Computed values

With r²SCAN, we obtain for Sc₃O₄Br (Cmcm) a net spin moment of 0.00 μ_B/atom.
Calculations on an oxygen-on-arsenic substitution in GaZnAsS (R3m) (in the growth that favours it most) with r2SCAN with HSE06 band edges yield an E_form (E_F at midgap) of 1.77 eV.
Calculations on Hg₂GeTe₄ (I-4) (+1.12% shear strain between [001] and [100]) with MACE-MPA-0+D3(BJ) (machine-learned potential) (remark: without LO-TO splitting) yield an ω_max(Γ) of 199 cm-1.
With r²SCAN, we obtain for barium metaphosphate (BaP₂O₆) (P2₁2₁2₁) a Pugh's ductility index (B/G) of 1.81, a longitudinal elastic wave velocity (v_l) of 4.68 km s⁻¹, a transverse sound velocity of 2.64 km s⁻¹, an average sound velocity of 2.93 km s⁻¹, a characteristic Debye temperature Θ of 362 K and a κ_L,min of 0.95 W/mK.
With r²SCAN, we obtain for lanthanum aluminum germanide (LaAlGe) (I4₁md) a La root mean square displacement (1D RMSD) at 0 K of 0.034 angstrom, an Al root mean square displacement (1D RMSD) at 0 K of 0.055 angstrom and a Ge root mean square displacement (1D RMSD) at 0 K of 0.043 angstrom.
With r2SCANh, we obtain for SrZn15S16 (P21) a volume of 20.4 A^3/atom.
Calculations on tin-119 Mössbauer spectra of Sn₂Cs₃GeBr₉ (P-3m1) with r2SCAN+rVV10 yield a δ(Sn) relative to CaSnO₃ or SnO₂ of 3.97 mm/s, a nuclear quadrupole splitting of Sn of 0.01 mm/s, a tin electric field gradient (V_zz) of -0.091 ×10²¹ V/m² and a Sn-site field-gradient asymmetry parameter of 0.00.
Calculations on Ag₃RbTe₂ (P-3m1) with MACE-MPA-0 (machine-learned potential) (remark: doubtful: it relaxed to a cell whose proportions differ from the given one's by over 8%) yield a compression modulus of 12 GPa.
With r²SCAN, we obtain for Al₃ZnY (I4mm) an average interband dielectric loss factor ε″ over the 800–2500 nm band of 41.
With r2SCAN+U and HSE06, we obtain for TaInMnO₆ (P4₂nm) a largest longitudinal piezoelectric stress constant of 0.40 C/m², a longitudinal d_max of 1.5 pC/N, a largest piezoelectric shear constant d of 3.4 pC/N, an absolute value of the hydrostatic piezoelectric charge coefficient of 1.3 pC/N, a longitudinal piezoelectric g constant maximised over direction of 8.2 mV m/N and a largest electromechanical coupling k_t² of 0.3 %.
Calculations on MnLiI₄ (P2/m) with r2SCAN+U+rVV10 yield a volume of 31.9 A^3/atom.
With r2SCAN+rVV10, we obtain for Pnma TiSi(210) on I4/mcm Fe2B(001) a work of interfacial separation of 4.06 J/m², a shortest distance across the interface of 2.06 angstrom and a contact potential difference (CPD) of -0.80 eV.
With r2SCAN+rVV10, we obtain for Bi₃Pt₂Sr₂ (C2/m) a Sr 4d PDOS at E_F (states/eV/Sr atom) of 0.52, a Pt 5d PDOS at E_F (states/eV/Pt atom) of 0.33, a Bi 6s PDOS at E_F (states/eV/Bi atom) of 0.049 and a Bi 6p PDOS at E_F (states/eV/Bi atom) of 0.51.
Calculations on ScB2 on diamond(111) with r²SCAN yield an interfacial energy of 2.98 J/m².
Calculations on amorphous Hf80Ta15La5 oxide with r2SCAN+rVV10 (remark: a learned potential made the glass) yield a harmonic phonon specific heat at 500 K of 0.323 J g⁻¹ K⁻¹ and a harmonic phonon specific heat at 600 K of 0.334 J g⁻¹ K⁻¹.
Calculations on magnesium nitrate (Mg(NO₃)₂) (Pca2₁) with r²SCAN yield a distance between the nearest nitrogen and oxygen atoms of 1.24 angstrom and a distance between the nearest magnesium and oxygen atoms of 2.07 angstrom.